- Sr2Pd3AgIn4 (P-4m2): DFT-r2SCAN average Bader volume of Sr 20.3 Å^3, average Bader volume of Pd 26.5 Å^3, average Bader volume of Ag 24.3 Å^3, average Bader volume of In 23.8 Å^3
- CH₄P₂Se (P2₁2₁2, No. 18), at 0.5 GPa: HSE12s calculated bandgap 1.6 eV
- C₁₂H₁₆N₂O₆S₂ (P2₁/c, No. 14): r²SCAN+rVV10 EFG Vzz (N) 2.71 ×10²¹ V/m², EFG asymmetry (N) 0.34, absolute value of the nuclear quadrupole coupling constant of nitrogen 1.34 MHz, highest ν_NQR(N) 1.12 MHz, EFG Vzz (S) -1.45 ×10²¹ V/m², EFG asymmetry (S) 0.88
- lead sulfide (110) [Fm3̄m]/cuprous oxide (110) [Pn3̄m] stack: r²SCAN+rVV10 shortest distance across the interface 2.12 Å
- Li₂TlAsO₄ (I4̄2m, No. 121): DFT-r2SCAN lowest q = 0 optical phonon frequency ν_opt (minus sign if imaginary) 66.72 1/cm, mean electronic dielectric constant ε∞ 3.749, orientationally averaged refractive index in the long-wavelength limit 1.936, double refraction (ne − no) -0.018
- SrLuCuTe₃ (Cmcm, No. 63): r²SCAN+rVV10 shifted to the HSE06 gap refractive index along the a axis at 589 nm 3.27, refractive index at 589 nm for light polarized along b 3.24, refractive index for 589 nm light polarised parallel to the c-axis 3.26
- NaAg₄F₇ (P1, No. 1): r²SCAN shifted to the HSE06 gap refractive index extrapolated to infinite wavelength 2.20, optical dielectric constant 4.86, index of refraction at 589 nm 2.78, Δn(λ → ∞) 0.740, birefringence at 589 nm 1.663, photon energy at which the direct absorption coefficient reaches 1 μm⁻¹ 1.82 eV
- amorphous Si49Sr26Sc25 oxynitride with 22% N: DFT-HSE06 (remark: a learned potential made the glass) calculated band gap (tail states included) 4.339 eV
- NbRuRhZn (F-43m): DFT-r2SCAN spectral position of the reflectivity minimum 530 nm, dip reflectivity R_dip 52 %
- SrBiCdFeO₆ (R3, No. 146): G0W0 from r²SCAN splitting between majority- and minority-spin conduction band minima in r²SCAN-based G0W0 0.00 eV, energy separation between the spin-up and spin-down valence band maxima in single-shot GW starting from r2SCAN 0.00 eV
- CuCo3(PO4)4 (Pm): r²SCAN+U E_form -1.8 eV atom⁻¹
- diamond cubic Si (Fd-3m), Au on Si's site next to P on Si's site: DFT-r2SCAN complex binding energy (> 0 is attractive) for (Au_{Si}-P_{Si}) (q = +1) formed from Au_{Si} (q = 0) + P_{Si} (q = +1) 0.54 eV, complex binding energy (> 0 is attractive) for (Au_{Si}-P_{Si}) (q = 0) formed from Au_{Si} (q = -1) + P_{Si} (q = +1) 0.92 eV
- Li₂InGaS₃Se (P1, No. 1): DFT (LDA) cell volume per atom 21 Å^3/atom
- half-Heusler VRuSb (F-43m): GW (G0W0 from r²SCAN) calculated min. direct gap 1.508 eV
- Ag₂InGaSe₄ (I4̄, No. 82): DFT-HSE06 E_form -0.6 eV atom⁻¹
- HfNbV₄ (F4̄3m, No. 216): DFT-r2SCAN ε′(633 nm) 3.2, dielectric loss factor ε″ at 633 nm wavelength 39
- Ag4In2B2PSe7 (P1), close pair: PET-OMAD-S (machine-learned potential) pair binding energy (negative = bound) 0.204 eV
- amorphous As₀.₁₁Se₀.₈₉: r²SCAN+rVV10 (remark: a learned potential made the glass; its conductivities tend to be high) 300 K min. thermal conductivity (Cahill-Pohl) 0.23 W/mK, glass-limit thermal conductivity from Cahill's formula for T ≫ ΘD 0.24 W/mK, longitudinal sound speed cL 2.00 km/s, shear wave velocity 1.07 km/s
- Tl₄Pa₃NbO₁₂ (Im3̄m, No. 229): DFT-r2SCAN formation energy relative to the convex hull 32 meV/atom, cohesive energy 6.16 eV atom⁻¹, density 9.40 g/cm^3, formation energy with SOC -2.741 eV atom⁻¹
- 2H-YCuO₂ (P6₃/mmc, No. 194): GW (G0W0 from r²SCAN) QP weight at the VBM 0.69, quasi-particle pole strength at the conduction band bottom 0.80
- Na2ZnSn2S6 (Fdd2): r²SCAN and r²SCAN+rVV10 εs 8
- HFeOSe (Pm, No. 6), -3% biaxial strain in the (010) plane: DFT-r2SCAN (remark: doubtful: two programs disagree under PBEsol) lattice parameter b 3.167 Å, maximum distance from Fe to its first-shell neighbors 2.046 Å
- C12H14Br2I4N2Pb (P21/c): r²SCAN+rVV10 bulk modulus 13 GPa
- 4H-ZnS (P63mc): DFT-r2SCAN calculated minimum direct band gap 2.74 eV [lab value: band gap 3.85 eV (4H)]
- Sr2ZnAl2 (C2/m): DFT-r2SCAN bulk modulus 36 GPa
- BaAl2GeO6 (C2/c): r²SCAN shifted to the HSE06 gap refractive index at 589 nm nearly parallel to a* 1.68, refractive index at 589 nm for light polarized along b 1.69, n (λ = 589 nm, E at 7° to c) 1.72
- Ca₂CuTeO₆ (P2₁/c, No. 14): DFT-HSE06 calculated minimum direct band gap 3.15 eV, calculated band gap with SOC 3.14 eV
- Tl₃BiPo (P2₁/m, No. 11): r²SCAN+rVV10 solar absorptance αs (opaque) 43 %, visible transmittance T_vis at a film thickness of 10 nm 17 %, width of the hyperbolic frequency range 0.00 eV, mean ε2 over 800–2500 nm (interband only, no Drude term) 25
- Sr₂AgAu₃In₄ (P4̄m2, No. 115): DFT-r2SCAN average Bader volume of Sr 20.6 Å^3, average Bader volume of Ag 24.3 Å^3, average Bader volume of Au 30.3 Å^3, average Bader volume of In 23.3 Å^3
- Sc₃InN (110) [Pm3̄m]/hafnium trisulfide (001) [P2₁/m]: r²SCAN+rVV10 with HSE06 band edges (remark: this method failed a lab check: a barrier's change between two metals on one substrate) electron barrier height 0.03 eV, hole barrier height 1.91 eV
- Fe₃Pd (Immm, No. 71): mBEEF N(E) within ~0.2 eV of EF 0.650 states/eV per atom, average electron speed at the Fermi level 4.157 10⁵ m/s, spin polarization near the Fermi level -60.12 %, highest spin magnetic moment among all atomic sites 2.909 Bohr magnetons
- Zr2Sn (Pnma): DFT-r2SCAN shear elastic modulus 52.5 GPa, E-modulus 136 GPa, Poisson ratio (ν) 0.30, density 7.46 g/cm^3, K 111 GPa, A^U 0.53